crystal & symmetry & method & result \\
\hline
Cu2InTe3 (copper indium telluride) & Imm2 & r²SCAN+rVV10 & states at the Fermi level per eV per atom of its element (Cu 3d) 0.36; states at the Fermi level per eV per atom of its element (In 5s) 0.016; states at the Fermi level per eV per atom of its element (In 5p) 0.072; states at the Fermi level per eV per atom of its element (Te 5s) 0.010; states at the Fermi level per eV per atom of its element (Te 5p) 0.53 \\
Ta3Cr & Immm & DFT-r2SCAN & states at the Fermi level per eV per atom of its element (Ta 5d) 0.74; states at the Fermi level per eV per atom of its element (Cr 3d) 0.91 \\
Ni2AsTe & P-6m2 & DFT-r2SCAN & states at the Fermi level per eV per atom of its element (Ni 3d) 0.68; states at the Fermi level per eV per atom of its element (As 4s) 0.095; states at the Fermi level per eV per atom of its element (As 4p) 0.39; states at the Fermi level per eV per atom of its element (Te 5s) 0.062; states at the Fermi level per eV per atom of its element (Te 5p) 0.43 \\
Ba-Cu-Ga compound BaCu2Ga5 & Immm & DFT-r2SCAN & states at the Fermi level per eV per atom of its element (Ba 5d) 0.36; states at the Fermi level per eV per atom of its element (Cu 3d) 0.12; states at the Fermi level per eV per atom of its element (Ga 4s) 0.086; states at the Fermi level per eV per atom of its element (Ga 4p) 0.29 \\